Simulation summary

Q: What does DFT-r2SCAN give for Mn2ThU7N16 [Amm2]?
A: The net moment is 1.99 μB/formula unit.

Task: estimate the revPBE+D3 result for La5Si3 [I4/mcm].
Answer: magnetic moment 0.00 μB per formula unit

Task: estimate the DFT-r2SCAN result for NaCu3Te2 [C2/m].
Answer: total magnetization per formula unit 0.00 μ_B

Q: What does DFT-r2SCAN give for Ir5Rh4Co [P4/mmm] (remark: other calculations of this phase find no net moment)?
A: The magnetic moment is 2.40 μB per formula unit.